First-principles data

We ran r2SCAN on CaAg4ZnGa2 [R-3m] and found that its λ at the reflectance dip is 440 nm and its reflectivity at the dip is 59 %.

When Ca₂CuZn₃ [Fmmm] is calculated with r2SCAN, the λ at the reflectance dip is 610 nm and the reflectivity at the dip is 67 %.